Calculated properties

ordered In0.5Al0.5As (R3m, no. 160) was studied in r2SCAN+rVV10, where its vib. entropy (50 K) equals 8.4 J/(mol K), its vib. entropy (100 K) equals 22.8 J/(mol K), its vib. entropy (200 K) equals 47.4 J/(mol K), its vib. entropy (298 K) equals 65.0 J/(mol K), its vib. entropy (600 K) equals 98.2 J/(mol K) and its vib. entropy (1000 K) equals 123.4 J/(mol K). ScCoP (Pnma) was studied in PBEsol+DMFT, where its electronic specific heat coefficient equals 7.455 mJ/(mol K²). TiV4Mo5 (P4/mmm) was studied in r2SCAN meta-GGA, where its E_above_hull equals 28 meV atom⁻¹, its crystal binding energy relative to isolated atoms equals 5.25 eV per atom, its electronic density of states at the Fermi level N(EF) equals 0.91 per eV per atom, its Sommerfeld constant without mass enhancement equals 21.3 mJ/(mol K²) and its ρ equals 8.35 g/cc. Within r2SCAN+rVV10, AgLaSeSrTe2 (Cmcm, no. 63) is found to have a Cv (T = 50 K) of 80.4 J/(mol K), a Cv (T = 100 K) of 124.8 J/(mol K), a Cv (T = 200 K) of 142.8 J/(mol K), a Cv (T = 298 K) of 146.4 J/(mol K), a Cv (T = 600 K) of 148.8 J/(mol K) and a Cv (T = 1000 K) of 149.4 J/(mol K). HfZrPd3 (C2/m) was studied in r2SCAN meta-GGA, where its E_above_hull equals 93 meV atom⁻¹, its crystal binding energy relative to isolated atoms equals 5.55 eV per atom, its electronic density of states at the Fermi level N(EF) equals 0.62 per eV per atom, its Sommerfeld constant without mass enhancement equals 7.25 mJ/(mol K²), its ρ equals 11.19 g/cc and its formation energy with SOC equals -0.676 eV per atom. La2YZrO (P4/mmm) was studied in r2SCAN+rVV10, where its E_above_hull equals 100 meV atom⁻¹, its crystal binding energy relative to isolated atoms equals 5.53 eV per atom, its electronic density of states at the Fermi level N(EF) equals 0.64 per eV per atom, its Sommerfeld constant without mass enhancement equals 7.55 mJ/(mol K²) and its ρ equals 6.30 g/cc. Within r2SCAN meta-GGA, ScAu2Al2 (P4/nmm) is found to have an E_above_hull of 82 meV atom⁻¹, a crystal binding energy relative to isolated atoms of 4.23 eV per atom, an electronic density of states at the Fermi level N(EF) of 0.46 per eV per atom, a Sommerfeld constant without mass enhancement of 5.50 mJ/(mol K²), a ρ of 8.83 g/cc and a formation energy with SOC of -0.650 eV per atom. Within r2SCAN+rVV10, Ag2SbTe5 (P-1, no. 2) is found to have an E_above_hull of 93 meV atom⁻¹, a crystal binding energy relative to isolated atoms of 2.69 eV per atom, an electronic density of states at the Fermi level N(EF) of 0.31 per eV per atom, a Sommerfeld constant without mass enhancement of 5.84 mJ/(mol K²), a ρ of 7.01 g/cc and a formation energy with SOC of 0.027 eV per atom. As measured, unstrained Co (P63/mmc) has a Sommerfeld coefficient of 4.73 mJ/(mol K²) (low-temperature specific heat). hcp cobalt (Co) (P63/mmc, no. 194) (ε_[1-100] = -2%, uniaxial) was studied in PBEsol+DMFT, where its electronic specific heat coefficient equals 12.43 mJ/(mol K²). Within r2SCAN meta-GGA, the Pd-Ga-Sn compound PdGa3Sn (P21/m, no. 11) is found to have an E_above_hull of 99 meV atom⁻¹, a crystal binding energy relative to isolated atoms of 3.35 eV per atom, an electronic density of states at the Fermi level N(EF) of 0.31 per eV per atom, a Sommerfeld constant without mass enhancement of 3.65 mJ/(mol K²), a ρ of 7.76 g/cc and a formation energy with SOC of -0.177 eV per atom. Cs2AsOF5 (I4mm) was studied in r2SCAN meta-GGA, where its Cv (T = 50 K) equals 73.8 J/(mol K), its Cv (T = 100 K) equals 109.8 J/(mol K), its Cv (T = 200 K) equals 160.2 J/(mol K), its Cv (T = 298 K) equals 186.3 J/(mol K), its Cv (T = 600 K) equals 212.4 J/(mol K) and its Cv (T = 1000 K) equals 219.6 J/(mol K). the Ca-Mg-Ni compound Ca3MgNi (C2/m, no. 12) was studied in r2SCAN meta-GGA, where its E_above_hull equals 53 meV atom⁻¹, its crystal binding energy relative to isolated atoms equals 2.56 eV per atom, its electronic density of states at the Fermi level N(EF) equals 0.83 per eV per atom, its Sommerfeld constant without mass enhancement equals 9.75 mJ/(mol K²) and its ρ equals 2.19 g/cc. the Hf-Pd-Ga compound HfPdGa2 (P4/mmm, no. 123) was studied in r2SCAN meta-GGA, where its E_above_hull equals 78 meV atom⁻¹, its crystal binding energy relative to isolated atoms equals 4.60 eV per atom, its electronic density of states at the Fermi level N(EF) equals 0.40 per eV per atom, its Sommerfeld constant without mass enhancement equals 3.80 mJ/(mol K²), its ρ equals 10.74 g/cc and its formation energy with SOC equals -0.564 eV per atom. Within PBEsol+DMFT, a sheet of TaCoTe5 (Cmcm) (1 layer) is found to have an electronic specific heat coefficient of 9.114 mJ/(mol K²). La8Co4Au (C2/m) was studied in r2SCAN meta-GGA, where its E_above_hull equals 108 meV atom⁻¹, its crystal binding energy relative to isolated atoms equals 4.22 eV per atom, its electronic density of states at the Fermi level N(EF) equals 0.75 per eV per atom, its Sommerfeld constant without mass enhancement equals 22.9 mJ/(mol K²), its ρ equals 6.74 g/cc and its formation energy with SOC equals -0.090 eV per atom. Within r2SCAN meta-GGA, SrNbF7 (P21/m) is found to have a Cv (T = 50 K) of 42.3 J/(mol K), a Cv (T = 100 K) of 91.8 J/(mol K), a Cv (T = 200 K) of 155.7 J/(mol K), a Cv (T = 298 K) of 185.4 J/(mol K), a Cv (T = 600 K) of 213.3 J/(mol K) and a Cv (T = 1000 K) of 220.5 J/(mol K). Within r2SCAN meta-GGA, La2FeAuN (P4/mmm) is found to have an E_above_hull of 93 meV atom⁻¹, a crystal binding energy relative to isolated atoms of 5.03 eV per atom, an electronic density of states at the Fermi level N(EF) of 0.54 per eV per atom, a Sommerfeld constant without mass enhancement of 6.40 mJ/(mol K²), a ρ of 8.64 g/cc and a formation energy with SOC of -0.888 eV per atom. AcHS (P63/mmc) was studied in r2SCAN meta-GGA, where its vib. entropy (50 K) equals 9.3 J/(mol K), its vib. entropy (100 K) equals 27.3 J/(mol K), its vib. entropy (200 K) equals 55.8 J/(mol K), its vib. entropy (298 K) equals 75.9 J/(mol K), its vib. entropy (600 K) equals 117.9 J/(mol K) and its vib. entropy (1000 K) equals 153.0 J/(mol K). the V-Ir-Al compound V2Ir3Al (P4/mmm, no. 123) was studied in PBEsol+DMFT, where its electronic specific heat coefficient equals 14.274 mJ/(mol K²). yttrium iridium silicide (Y5Ir4Si10) (P4/mbm, no. 127) was studied in r2SCAN meta-GGA, where its E_above_hull equals 26 meV atom⁻¹, its crystal binding energy relative to isolated atoms equals 5.99 eV per atom, its electronic density of states at the Fermi level N(EF) equals 0.36 per eV per atom, its Sommerfeld constant without mass enhancement equals 16.0 mJ/(mol K²), its ρ equals 7.32 g/cc and its formation energy with SOC equals -0.941 eV per atom. Within r2SCAN meta-GGA, the Sc-Mg compound ScMg2 (C2/m, no. 12) is found to have an E_above_hull of 16 meV atom⁻¹, a crystal binding energy relative to isolated atoms of 2.50 eV per atom, an electronic density of states at the Fermi level N(EF) of 0.60 per eV per atom, a Sommerfeld constant without mass enhancement of 4.23 mJ/(mol K²) and a ρ of 2.22 g/cc. Within PBEsol+DMFT at 600 K with a fixed double counting, the Ti-V-Al compound Ti2V5Al (P4/mmm, no. 123) (double counting: fixed, bands: pbesol, kelvin: 600) is found to have a magnetic-ion contribution to the states at the poorer edge of the DMFT gap (0 if there is no gap or a wide band sets it) of 0.00 % and an electronic heat capacity coefficient by DMFT of 56 mJ/(mol K²). Within PBEsol+DMFT, Co5Al4 (I4/mmm) (-4.5% biaxial strain in the (001) plane, other dimensions held) is found to have an electronic specific heat coefficient of 33.462 mJ/(mol K²). Within r2SCAN meta-GGA, Cd2AgGaTe4 (I-42m) is found to have a lowest optical-branch frequency at the BZ center (negative for an imaginary mode) of 32.49 cm^-1, an isotropically averaged linear thermal expansion coefficient (TEC) at room temperature of 7.066 ×10⁻⁶ K⁻¹, a mode-averaged Grüneisen parameter at room temperature of 0.744, an isobaric heat capacity at room temperature of 195.12 J/(mol K) and an entropy at 298.15 K of 370.72 J/(mol K). Sc2Te3 (Fddd) was studied in r2SCAN+rVV10, where its Cv (T = 50 K) equals 50.5 J/(mol K), its Cv (T = 100 K) equals 91.0 J/(mol K), its Cv (T = 200 K) equals 114.0 J/(mol K), its Cv (T = 298 K) equals 119.5 J/(mol K), its Cv (T = 600 K) equals 123.5 J/(mol K) and its Cv (T = 1000 K) equals 124.5 J/(mol K). Within r2SCAN meta-GGA, La2Fe9Al (Cmmm) is found to have an E_above_hull of 135 meV atom⁻¹, a crystal binding energy relative to isolated atoms of 4.40 eV per atom, an electronic density of states at the Fermi level N(EF) of 0.87 per eV per atom, a Sommerfeld constant without mass enhancement of 24.6 mJ/(mol K²) and a ρ of 7.01 g/cc. Experimentally, ZnSO4·H2O (C2/c) has a heat capacity of 34.7 cal/(mol K) for ZnSO4(H2O) (298 K). ZnSO4·H2O (C2/c, no. 15) was studied in r2SCAN meta-GGA, where its Cv (T = 50 K) equals 22.5 J/(mol K), its Cv (T = 100 K) equals 56.7 J/(mol K), its Cv (T = 200 K) equals 99.9 J/(mol K), its Cv (T = 298 K) equals 127.8 J/(mol K), its Cv (T = 600 K) equals 173.7 J/(mol K) and its Cv (T = 1000 K) equals 196.2 J/(mol K). LiScSe2 (R-3m) was studied in r2SCAN meta-GGA, where its Cv (T = 50 K) equals 25.6 J/(mol K), its Cv (T = 100 K) equals 62.8 J/(mol K), its Cv (T = 200 K) equals 87.6 J/(mol K), its Cv (T = 298 K) equals 94.0 J/(mol K), its Cv (T = 600 K) equals 98.4 J/(mol K) and its Cv (T = 1000 K) equals 99.2 J/(mol K). the Nb-V-W compound Nb2VW (P4/mmm, no. 123) was studied in r2SCAN meta-GGA, where its E_above_hull equals 58 meV atom⁻¹, its crystal binding energy relative to isolated atoms equals 6.38 eV per atom, its electronic density of states at the Fermi level N(EF) equals 0.82 per eV per atom, its Sommerfeld constant without mass enhancement equals 7.76 mJ/(mol K²), its ρ equals 10.55 g/cc and its formation energy with SOC equals 0.001 eV per atom. the Ni-Au-Sn compound NiAuSn2 (P-3m1, no. 164) was studied in PBEsol+DMFT, where its electronic specific heat coefficient equals 4.724 mJ/(mol K²). yttrium gold tin silicide (Y3Au4Sn2Si2) (Immm, no. 71) was studied in r2SCAN meta-GGA, where its E_above_hull equals 39 meV atom⁻¹, its crystal binding energy relative to isolated atoms equals 4.57 eV per atom, its electronic density of states at the Fermi level N(EF) equals 0.26 per eV per atom, its Sommerfeld constant without mass enhancement equals 6.8 mJ/(mol K²), its ρ equals 9.63 g/cc and its formation energy with SOC equals -0.782 eV per atom. Within r2SCAN meta-GGA, the Y-Ni-Ga compound Y6NiGa2 (P-62m, no. 189) is found to have an E_above_hull of 45 meV atom⁻¹, a crystal binding energy relative to isolated atoms of 4.30 eV per atom, an electronic density of states at the Fermi level N(EF) of 0.70 per eV per atom, a Sommerfeld constant without mass enhancement of 14.76 mJ/(mol K²) and a ρ of 5.22 g/cc.